film of RuAl(110) on Mo₅Si₃(101) (W5Si3 type) / r2SCAN+rVV10 / separation work 4.27 J m⁻² / effective work of adhesion min(W_sep, 2γ_metal) 4.27 J m⁻² / Young–Dupré contact angle 55 deg / interfacial spacing d 1.86 Å
BaZn₃P₃ (Pm3̄n, no. 223) / r2SCAN / electronic density of states at the Fermi level N(EF) 0.15 per eV per atom
trigonal CaMg₂Bi₂(0001) with an orthorhombic V₃B₄(112) overlayer / r2SCAN+rVV10 (remark: this method failed a lab check: work of separation) / ideal work of separation (W_sep) 1.50 J m⁻²
SrLa₃MgAlO₈ (Amm2, no. 38) / r2SCAN / refractive index for polarisation parallel to the a-axis 2.045 / index of refraction for b-polarized light 2.037 / refractive index nc (E ∥ c) 2.102
RbCuHfSe2S (Cmcm) / r2SCAN / vibrational contribution to the free energy at 50 K 25 meV per atom / vibrational contribution to the free energy at 100 K 20 meV per atom / vibrational contribution to the free energy at 200 K -4 meV per atom / vibrational contribution to the free energy at 298 K -39 meV per atom / vibrational contribution to the free energy at 600 K -191 meV per atom / vibrational contribution to the free energy at 1000 K -451 meV per atom
ZrCuSiAs-type LaZnAsO (P4/nmm, no. 129), Cd-on-Zn substitution, substitution level 1/8 / r2SCAN / a 4.109 Å / c 9.133 Å / average bond length at the dopant site (8 nearest neighbors) 2.802 Å / relative change in volume per atom 1.227 %
2D heterostructure WSi₂N₄/Mo₀.₇₅W₀.₂₅Te₂ / r2SCAN+rVV10 with HSE06 band edges (remark: this method failed a lab check: barrier for holes) / VBM of Mo₀.₇₅W₀.₂₅Te₂ relative to WSi₂N₄ 0.753 eV
CaAu₃In₃ (Pmmn, no. 59) / r2SCAN / reflectance at 450 nm 64 % / reflectance at 550 nm 59 % / reflectance at 633 nm 70 % / reflectance at 650 nm 72 %
YTa₃N₆ (P2₁/m, no. 11) / r2SCAN / highest principal lattice thermal conductivity (LTC) at room temperature from an r2SCAN phonon BTE calculation 4.78 W/mK
YScZn6 (P4/mmm) / r2SCAN / modulus of elasticity in shear 37.7 GPa / Young's modulus E 98.4 GPa / Poisson ratio (ν) 0.30 / crystallographic density Dx 6.55 g/cm3 / hydrostatic bulk modulus 83.5 GPa / A^U 0.36
La3Pd4Ga2 (C2/m) / r2SCAN / reflectance at 450 nm 44 % / reflectance at 550 nm 46 % / reflectance at 633 nm 53 % / reflectance at 650 nm 55 %
CN (Pnnm), at 4 GPa / HSE12s / computed E_gap 5.71 eV
ZnAlSbTe (R3m, no. 160), Si-on-Al substitution / HSE06 (remark: further charges may be stable) / trap level Et − Ev (+/-) 1.67 eV / trap depth Ec − Et (+/-) 0.38 eV
Mg2Pb (Fm-3m) / r2SCAN / highest polar LO phonon frequency 205 1/cm
Tl₂B₁₂H₁₂ (Fm3̄, no. 202) / HSE06 / computed E_gap 5.32 eV
Ta₅MnFe₄ (P4/mmm, no. 123) / r2SCAN / μ_0M_s 0.31 T / degree of spin polarisation at the Fermi energy 67 %
As₂Te₂Se (R3̄m, no. 166) / HSE06 with spin–orbit coupling / undoped electrical conductivity over relaxation time at 600 K 0.017 ×10¹⁸ per Ω m s / undoped electrical conductivity over relaxation time at 900 K 0.25 ×10¹⁸ per Ω m s
TiCoB (Pnma, no. 62) / r2SCAN / reflectance at 450 nm 55 % / reflectance at 550 nm 57 % / reflectance at 633 nm 57 % / reflectance at 650 nm 56 %
HgCd₂Te₃ (Cc, no. 9) / r2SCAN with spin–orbit coupling (remark: The undoped crystal's own electrons and holes change the coefficient by 10 μV/K or more up to 10¹⁸ per cm³ at 600 K and up to 10¹⁹ at 900 K, and the second set's often at heavier doping and lower temperature too. Those values, of which some even have their sign reversed, hang on the gap, and on giving electrons and holes the same relaxation time. r2SCAN usually makes a gap too narrow. HSE06 gives these bands a gap of 0.72 eV) / undoped electrical conductivity over relaxation time at room temperature 0.00068 ×10¹⁸ per Ω m s / undoped electrical conductivity over relaxation time at 600 K 0.072 ×10¹⁸ per Ω m s / undoped electrical conductivity over relaxation time at 900 K 0.40 ×10¹⁸ per Ω m s
BeMg₃Te₂S₂ (Cm, no. 8) / r2SCAN+D3(BJ)-ATM / hole effective mass (harmonic mean over directions) 0.617 m₀
VNiSi (Pnma), Ni and V on each other's sites, charge: 0 / r2SCAN / site-exchange energy for two neighboring atoms 1.86 eV
I4/mcm TiSb2(110) on R3c LiTaO3(11-20) / r2SCAN+rVV10 / closest atomic contact across the interface 1.96 Å / interface dipole 1.06 eV
AgZn₂BO₄ (I4̄2m, no. 121), conduction electrons / HSE06 with spin–orbit coupling / thermoelectric power at 600 K and a carrier density of 1e+18 cm⁻³ -442 μV/K / thermoelectric power at 600 K and a carrier density of 1e+19 cm⁻³ -248 μV/K / thermoelectric power at 600 K and a carrier density of 1e+20 cm⁻³ -90 μV/K
Ga3O (P6322) / PBEsol / V/N 15.3 Å3/atom